Simulation summary

Compound	Space group	Case	Functional	ΔH_f (E_F = E_VBM + E_g/2) [eV]
C	Fd-3m	Li on C's site, in the growth that favours it most	r2SCAN with HSE06 band edges	8.23
Na8GeAs4	Fd-3m	Ge on Na's site, site 48f at 0.4 0.12 0.12, in the growth that favours it most	r2SCAN with HSE06 band edges	0.14